{"compound": "interface of In₀.₇₅Ga₀.₂₅As with InP (substrate: InP(001))", "method": "HSE06 + spin-orbit coupling", "conduction-band offset (InP minus In₀.₇₅Ga₀.₂₅As) [eV]": 0.428, "valence-band offset (In₀.₇₅Ga₀.₂₅As minus InP) [eV]": 0.508, "calculated band gap of In₀.₇₅Ga₀.₂₅As [eV]": 0.448, "calculated band gap of InP [eV]": 1.38}
{"compound": "interface of Mg₀.₂₅Zn₀.₇₅O with Mg₀.₁₂₅Cd₀.₁₂₅Zn₀.₇₅O (substrate: GaN(10−10))", "method": "HSE06 + spin-orbit coupling", "conduction-band offset (Mg₀.₁₂₅Cd₀.₁₂₅Zn₀.₇₅O minus Mg₀.₂₅Zn₀.₇₅O) [eV]": -0.434, "calculated band gap of Mg₀.₂₅Zn₀.₇₅O [eV]": 3.029, "calculated band gap of Mg₀.₁₂₅Cd₀.₁₂₅Zn₀.₇₅O [eV]": 2.411}
{"compound": "interface of In₀.₄₃₇₅Ga₀.₅₆₂₅P with ZnSe (substrate: GaAs(110))", "method": "HSE06 + spin-orbit coupling", "remark": "this method failed a lab check: barrier for electrons", "conduction-band offset (ZnSe minus In₀.₄₃₇₅Ga₀.₅₆₂₅P) [eV]": -0.0903}
{"compound": "interface of In₀.₆₈₇₅Ga₀.₃₁₂₅As₀.₆₈₇₅P₀.₃₁₂₅ with In₀.₅₆₂₅Al₀.₂₅Ga₀.₁₈₇₅As (substrate: InP(001))", "method": "HSE06 + spin-orbit coupling", "conduction-band offset (In₀.₅₆₂₅Al₀.₂₅Ga₀.₁₈₇₅As minus In₀.₆₈₇₅Ga₀.₃₁₂₅As₀.₆₈₇₅P₀.₃₁₂₅) [eV]": 0.181, "valence-band offset (In₀.₆₈₇₅Ga₀.₃₁₂₅As₀.₆₈₇₅P₀.₃₁₂₅ minus In₀.₅₆₂₅Al₀.₂₅Ga₀.₁₈₇₅As) [eV]": 0.008, "calculated band gap of In₀.₆₈₇₅Ga₀.₃₁₂₅As₀.₆₈₇₅P₀.₃₁₂₅ [eV]": 0.792, "calculated band gap of In₀.₅₆₂₅Al₀.₂₅Ga₀.₁₈₇₅As [eV]": 0.981}